Pd₁₄AgSn in P4/mmm, No. 123 / r2SCAN / formation energy: -0.14 eV/atom